Computed values

formula & theory & remark & result & measured \\
\hline
Ge/Si0.71875Ge0.21875Sn0.0625 on Si0.125Ge0.875(001) & HSE06 with spin–orbit coupling & - & conduction band offset ΔE$_c$ (positive if lower in Ge) -0.426 eV; valence band offset ΔE$_v$ (positive if lower in Si$_{0.71875}$Ge$_{0.21875}$Sn$_{0.0625}$) 0.438 eV; calculated bandgap of Ge 0.707 eV; calculated bandgap of Si$_{0.71875}$Ge$_{0.21875}$Sn$_{0.0625}$ 0.719 eV & - \\
junction between Al$_{0.1875}$Ga$_{0.8125}$As and GaAs, pseudomorphic on Al$_{0.1875}$Ga$_{0.8125}$As(001) & HSE06 with spin–orbit coupling & - & conduction band offset ΔE$_c$ (positive if lower in Al$_{0.1875}$Ga$_{0.8125}$As) -0.119 eV; valence band offset ΔE$_v$ (positive if lower in GaAs) -0.115 eV; calculated bandgap of Al$_{0.1875}$Ga$_{0.8125}$As 1.532 eV; calculated bandgap of GaAs 1.297 eV & - \\
InAs0.9375Sb0.0625/AlSb on InAs(001) & HSE06 with spin–orbit coupling & - & conduction band offset ΔE$_c$ (positive if lower in InAs$_{0.9375}$Sb$_{0.0625}$) 1.354 eV; valence band offset ΔE$_v$ (positive if lower in AlSb) -0.147 eV; calculated bandgap of InAs$_{0.9375}$Sb$_{0.0625}$ 0.212 eV; calculated bandgap of AlSb 1.419 eV & - \\
junction between Al$_{0.625}$Ga$_{0.375}$As and AlAs$_{0.8125}$P$_{0.1875}$, pseudomorphic on GaAs(001) & HSE06 with spin–orbit coupling & - & conduction band offset ΔE$_c$ (positive if lower in Al$_{0.625}$Ga$_{0.375}$As) -0.290 eV; valence band offset ΔE$_v$ (positive if lower in AlAs$_{0.8125}$P$_{0.1875}$) 0.294 eV; calculated bandgap of Al$_{0.625}$Ga$_{0.375}$As 1.955 eV; calculated bandgap of AlAs$_{0.8125}$P$_{0.1875}$ 1.959 eV & - \\
junction between AlAs and Ge, pseudomorphic on Cd$_{0.625}$Mg$_{0.375}$S(110) & HSE06 with spin–orbit coupling & this method failed a lab check: barrier for electrons & conduction band offset ΔE$_c$ (positive if lower in AlAs) -0.409 eV & the interface of Ge with AlAs: conduction band offset 0.67 eV (in size, average, amorphous or crystalline Ge on AlAs and AlAs on Ge(100), photoemission) \\
junction between β-In$_{0.25}$Ga$_{1.75}$O$_3$ and β-Al$_{0.25}$Ga$_{1.75}$O$_3$, pseudomorphic on β-Al$_{0.25}$Ga$_{1.75}$O$_3$(010) & a dielectric-dependent hybrid with spin–orbit coupling & - & conduction band offset ΔE$_c$ (positive if lower in β-In$_{0.25}$Ga$_{1.75}$O$_3$) 0.481 eV; calculated bandgap of β-In$_{0.25}$Ga$_{1.75}$O$_3$ 4.88 eV; calculated bandgap of β-Al$_{0.25}$Ga$_{1.75}$O$_3$ 5.31 eV & - \\
junction between In$_{0.6875}$Ga$_{0.3125}$As and AlAs$_{0.625}$Sb$_{0.375}$, pseudomorphic on InP(001) & HSE06 with spin–orbit coupling & - & conduction band offset ΔE$_c$ (positive if lower in In$_{0.6875}$Ga$_{0.3125}$As) 0.924 eV; valence band offset ΔE$_v$ (positive if lower in AlAs$_{0.625}$Sb$_{0.375}$) 0.121 eV; calculated bandgap of In$_{0.6875}$Ga$_{0.3125}$As 0.477 eV; calculated bandgap of AlAs$_{0.625}$Sb$_{0.375}$ 1.523 eV & - \\
junction between ZnSe$_{0.1875}$Te$_{0.8125}$ and In$_{0.1875}$Ga$_{0.8125}$Sb, pseudomorphic on GaSb(110) & HSE06 with spin–orbit coupling & this method failed a lab check: barrier for electrons & conduction band offset ΔE$_c$ (positive if lower in ZnSe$_{0.1875}$Te$_{0.8125}$) -0.306 eV & - \\
junction between Sr$_{0.5}$Ca$_{0.5}$SnO$_3$ and Ba$_{0.5}$Sr$_{0.5}$GeO$_3$, pseudomorphic on SrTiO$_3$(001) & a dielectric-dependent hybrid with spin–orbit coupling & this method failed a lab check: barrier for electrons & conduction band offset ΔE$_c$ (positive if lower in Sr$_{0.5}$Ca$_{0.5}$SnO$_3$) -2.707 eV & - \\
junction between Al$_{0.875}$Ga$_{0.125}$As and In$_{0.375}$Ga$_{0.625}$P, pseudomorphic on GaAs(001) & HSE06 with spin–orbit coupling & - & conduction band offset ΔE$_c$ (positive if lower in Al$_{0.875}$Ga$_{0.125}$As) 0.042 eV; valence band offset ΔE$_v$ (positive if lower in In$_{0.375}$Ga$_{0.625}$P) -0.056 eV; calculated bandgap of Al$_{0.875}$Ga$_{0.125}$As 1.965 eV; calculated bandgap of In$_{0.375}$Ga$_{0.625}$P 1.951 eV & - \\
junction between β-Ga$_2$O$_3$ and β-In$_{0.25}$Ga$_{1.75}$O$_3$, pseudomorphic on β-Ga$_2$O$_3$(010) & a dielectric-dependent hybrid with spin–orbit coupling & - & conduction band offset ΔE$_c$ (positive if lower in β-Ga$_2$O$_3$) -0.237 eV; calculated bandgap of β-Ga$_2$O$_3$ 5.04 eV; calculated bandgap of β-In$_{0.25}$Ga$_{1.75}$O$_3$ 4.85 eV & - \\
junction between Cd$_{0.625}$Mg$_{0.375}$S and Zn$_{0.8125}$Mg$_{0.1875}$Se, pseudomorphic on ZnSe(001) & HSE06 with spin–orbit coupling & - & conduction band offset ΔE$_c$ (positive if lower in Cd$_{0.625}$Mg$_{0.375}$S) 0.422 eV; valence band offset ΔE$_v$ (positive if lower in Zn$_{0.8125}$Mg$_{0.1875}$Se) -0.759 eV; calculated bandgap of Cd$_{0.625}$Mg$_{0.375}$S 2.826 eV; calculated bandgap of Zn$_{0.8125}$Mg$_{0.1875}$Se 2.490 eV & - \\